DFT results

DFT-r2SCAN predicts that hexagonal Co3Ga2La (P6/mmm) has a density of 7.97 g/cm³, a cohesive energy of 4.20 eV/atom and a states at Fermi level of 0.52 per eV per atom.

DFT-r2SCAN gives orthorhombic MgSnSr (Pnma) a density of 4.31 g/cm³, an energy above competing phases of -76 meV/atom, a cohesive energy of 2.92 eV/atom and a states at Fermi level of 0.02 per eV per atom.

DFT-PBE gives hexagonal NaO3RbSe (P63mc) a density of 3.63 g/cm³, an energy above competing phases of 31 meV/atom and a cohesive energy of 3.73 eV/atom.

DFT-PBEsol predicts that rhombohedral Ca2O6ScTa (R3) has a density of 5.42 g/cm³.

DFT-r2SCAN predicts that tetragonal BaN2Sn (I-42d) has a density of 6.36 g/cm³, an energy above competing phases of 82 meV/atom and a cohesive energy of 4.16 eV/atom.

DFT-PBEsol predicts that half-Heusler CoSbTi (+1.2% biaxial strain in the (001) plane) has a density of 7.586 g/cm³, a mean distance to the nearest neighbour of 2.533 Å, a shortest distance from Co to its first shell of neighbours of 2.533 Å, a longest distance from Co to its first shell of neighbours of 2.533 Å and a strain normal to the (001) plane of -0.744 %.

Experimentally, Pb2Pd3S2 (laflammeite, monoclinic) has a density of 9.41 g/cm³ (natural mineral, calculated from X-ray cell). DFT-PBEsol gives shandite-type Pb2Pd3S2 a density of 9.41 g/cm³ and a states at Fermi level of 0.30 per eV per atom.

DFT-r2SCAN gives Li2CuP2 (Immm) a density of 3.16 g/cm³, a cohesive energy of 3.24 eV/atom and a states at Fermi level of 0.253 per eV per atom.

DFT-PBE predicts that Mn3Al (Pm-3n) has a density of 6.76 g/cm³, an energy above competing phases of 105 meV/atom, a cohesive energy of 3.85 eV/atom and a states at Fermi level of 1.28 per eV per atom.

r2SCAN+U predicts that CsFeTiO4 (Pna21) has a density of 3.72 g/cm³ and an energy above competing phases of 11 meV/atom.

r2SCAN+rVV10 predicts that tetragonal Cd4MnTe5 (I-4) has a density of 5.60 g/cm³, an energy above competing phases of 5 meV/atom and a cohesive energy of 2.65 eV/atom.

DFT-r2SCAN predicts that Li5Be2Cd3P5 (C2) has a density of 3.72 g/cm³, an energy above competing phases of 58 meV/atom and a cohesive energy of 2.93 eV/atom.

DFT-PBE predicts that orthorhombic LiO2Tl (Pna21) has a density of 7.12 g/cm³, an energy above competing phases of -23 meV/atom and a cohesive energy of 3.60 eV/atom.

DFT-r2SCAN predicts that monoclinic BeC2Na2O6 (C2) has a density of 2.29 g/cm³, an energy above competing phases of -13 meV/atom and a cohesive energy of 5.45 eV/atom.

DFT-r2SCAN predicts that tetragonal CoNiS2Tl (I-4m2) has a density of 6.94 g/cm³, an energy above competing phases of 40 meV/atom, a cohesive energy of 3.88 eV/atom and a states at Fermi level of 0.39 per eV per atom.

DFT-r2SCAN predicts that cubic BeCrRu2 (Fm-3m) has a density of 9.30 g/cm³, a cohesive energy of 5.08 eV/atom and a states at Fermi level of 0.36 per eV per atom.